Calculated properties

- fluorite-type cobalt disilicide: rSCAN unit cell volume 150.9 Å³, number of formula units Z 4
- monoclinic NaAgCd2In2S6 (Pm): PET-MAD-S 1.6 (machine-learned potential) cell volume (12 atoms) 306.9 Å³
- Cr2O3F (Cmcm): r2SCAN+U volume of the unit cell (Z = 4) 240.0 Å³, volume per atom 10.00 Å³
- cubic Ba2FePtO6 (Fm-3m): SevenNet-0 (machine-learned potential) cell volume 539.9 Å³, number of formula units Z 4, volume per atom 13.50 Å³
- tetragonal sodium zinc arsenate (I-4): SevenNet-l3i5 (machine-learned potential) unit cell volume 213.4 Å³, number of formula units Z 2
- rhombohedral thallium bismuth telluride (R3m): DFT-r2SCAN unit cell volume (hexagonal axes, Z = 3) 434.4 Å³
- TaIr3 (R-3m): DFT-PBEsol cell volume V (hexagonal axes, Z = 9) 527.2 Å³
- GaF2 (Cmc21): DFT-r2SCAN unit-cell volume 329.3 Å³, number of formula units Z 8